First-principles data

- cubic InIrNiZn (space group F-43m, no. 216): r2SCAN occupation n_5s per In atom 1.2, In 5s-band center vs. EF (occupied states) -7.11 eV, occupation n_5p per In atom 2.6, In 5p-band center vs. EF (occupied states) -4.35 eV
- tetragonal SnTe3(100) (space group P4/nmm, no. 129), 8.8 Å thick film: LDA workfunction 4.72 eV